Calculated properties

| formula | space group | theory | calculated excess of the optical onset over the energy gap [eV] | photon energy at which the direct absorption coefficient reaches 10 μm⁻¹ [eV] | 589 nm absorption coefficient due to k-conserving transitions [per μm] | limiting efficiency of a 0.5-micrometre-thick solar cell based on the direct absorption spectrum [%] |
|---|---|---|---|---|---|---|
| K10O3I4 | I4/mmm, tetragonal | r2SCAN+rVV10 shifted to the HSE06 gap | 0.14 | 4.91 | 0.00 | 10.4 |
| K2ZnTiSe4 | I-4, tetragonal | r2SCAN+rVV10 shifted to the HSE06 gap | 0.21 | 2.78 | 0.00 | 11.3 |